Calculated properties

Crystal, Symmetry, Functional, Result
defect stannite In2ZnSe4, -, PET-OMAD-S (machine-learned potential), cell volume 372.7 Å³; number of atoms in the cell 14
PdPt3, "Cmmm, #65", EAM (force field), cell volume 119.2 Å³; number of atoms in the cell 8
PtMgLiSb, "F-43m, #216", r2SCAN meta-GGA, cell volume (16 atoms) 272.1 Å³
KAu2, Imma, r2SCAN+SOC, cell volume (12 atoms) 299.4 Å³
Sn3Se4TeS, "Cm, #8", rVV10, cell volume 496.4 Å³; number of atoms in the cell 18; volume per atom 27.58 Å³
ReZrB, "P-62m, #189", r2SCAN meta-GGA, cell volume (Z = 3) 123.8 Å³
AlCuNi, "P3m1, #156", DFT (PBE), cell volume (Z = 1) 37.78 Å³
InAgPCl, "P-6m2, #187", SevenNet-0 (machine-learned potential), cell volume (4 atoms) 106.1 Å³
BiBaPO6, "P312, #149", r2SCAN+D3(BJ)-ATM, cell volume (Z = 1) 130.6 Å³; volume per atom 14.51 Å³
Sn2AlPd9, "P4/mmm, #123", MACE-MPA-0 (machine-learned potential), cell volume 193.9 Å³; number of formula units Z 1
Zn2ZrAg, "P4/mmm, #123", DFT (PBEsol), cell volume (Z = 1) 65.80 Å³; volume per atom 16.45 Å³
NaGaGeO4, I-4, DFT-LDA, cell volume 188.7 Å³; number of atoms in the cell 14